{"formula": "Pb2Cd2SSe3", "sg": "Pm", "xc": "r2SCAN meta-GGA", "unit cell volume [Å³]": 202.5, "number of formula units Z": 1, "volume per atom [Å³]": 25.31}
{"formula": "monoclinic Ba₂CrH₇", "sg": "C2/c", "xc": "r2SCAN meta-GGA", "unit-cell volume [Å³]": 1160, "number of formula units Z": 8}
{"formula": "hexagonal Lu₅Sn₃", "sg": "P6₃/mcm", "xc": "PET-OMATPES (a learned potential that was trained on r2SCAN), at its own relaxed structure and not DFT's", "unit cell volume (16 atoms) [Å³]": 418.1, "volume per atom [Å³]": 26.13}
{"formula": "YNi3Al2", "sg": "Cmmm", "xc": "r2SCAN meta-GGA", "unit cell volume (12 atoms) [Å³]": 176.4}
{"formula": "monoclinic Ge₂MoSi₆W₃", "sg": "C2/m", "xc": "PET-OMat-S (machine-learned potential)", "unit cell volume [Å³]": 337.7, "number of formula units Z": 2}
{"formula": "Ca2MnNbO6", "sg": "P21/c", "xc": "PBE+U", "unit cell volume (20 atoms) [Å³]": 241.8}
{"formula": "trigonal Nb₂S₂TaTe₄", "sg": "P3m1", "xc": "r2SCAN+rVV10", "cell volume [Å³]": 228.0, "number of atoms in the cell": 9}
{"formula": "ZrSnS2Te2", "sg": "P3m1", "xc": "r2SCAN+D3(BJ)+SOC", "conventional cell volume [Å³]": 164.0, "number of formula units Z": 1, "volume per atom [Å³]": 27.33}
{"formula": "tetragonal Ag₃Y₂", "sg": "I4/mmm", "xc": "r2SCAN meta-GGA", "unit-cell volume (10 atoms) [Å³]": 223.4}
{"formula": "tetragonal Cs₂I₇Pb₂Rb", "sg": "I4/mmm", "xc": "r2SCAN+rVV10", "conventional cell volume [Å³]": 1213, "number of formula units Z": 2}
{"formula": "orthorhombic BaCaHf₂O₆", "sg": "Pmm2", "xc": "DFT-LDA", "volume of the conventional unit cell (10 atoms) [Å³]": 136.1}
{"formula": "cubic F₆KTlZn₂", "sg": "Fm3̄m", "xc": "PET-MAD-S 1.6 (machine-learned potential)", "unit cell volume [Å³]": 543.8, "number of formula units Z": 4, "volume per atom [Å³]": 13.60}
{"formula": "hexagonal AgO₂Y", "sg": "P6₃/mmc", "xc": "r2SCAN meta-GGA", "unit cell volume (Z = 2) [Å³]": 131.9}
{"formula": "orthorhombic Cd₂S₂Se₃Zn₃", "sg": "Imm2", "xc": "PET-OMAD-S+D3(BJ) (machine-learned potential)", "unit cell volume [Å³]": 449.4, "number of formula units Z": 2, "volume per atom [Å³]": 22.47}
{"formula": "monoclinic Ba₆Co₃Cu₆O₂₂Y₃", "sg": "P2/m", "xc": "r2SCAN+U", "conventional cell volume (Z = 1) [Å³]": 522.8}
{"formula": "monoclinic Se₂Te", "sg": "C2", "xc": "r2SCAN+rVV10", "unit cell volume (6 atoms) [Å³]": 172.9}
{"formula": "monoclinic S₄Se₂Sn₃", "sg": "C2/m", "xc": "r2SCAN+D3(BJ)", "cell volume V (18 atoms) [Å³]": 434.6}
{"formula": "cubic OZr", "xc": "DFT (PBEsol)", "unit cell volume [Å³]": 92.80, "number of atoms in the cell": 8}
{"formula": "monoclinic As₂La₅SSc", "sg": "Cm", "xc": "r2SCAN meta-GGA", "conventional cell volume [Å³]": 524.9, "number of formula units Z": 2}
{"formula": "tetragonal Pd₂PtV", "sg": "P4/mmm", "xc": "r2SCAN meta-GGA", "conventional cell volume (4 atoms) [Å³]": 58.64}
{"formula": "tetragonal MgNb₂Ni₃", "sg": "P4/mmm", "xc": "HSE06 hybrid DFT", "cell volume (Z = 1) [Å³]": 82.73, "volume per atom [Å³]": 13.79}
{"formula": "monoclinic Ge₂MgNiO₆", "sg": "C2/c", "xc": "r2SCAN+U", "conventional cell volume [Å³]": 432.4, "number of atoms in the cell": 40, "volume per atom [Å³]": 10.81}
{"formula": "TaNbInC", "sg": "P-6m2", "xc": "HSE03", "volume of the unit cell [Å³]": 124.5, "number of formula units Z": 2}
{"formula": "YTlGeI6", "sg": "P312", "xc": "DFT (PBEsol)", "unit-cell volume [Å³]": 372.1, "number of atoms in the cell": 9}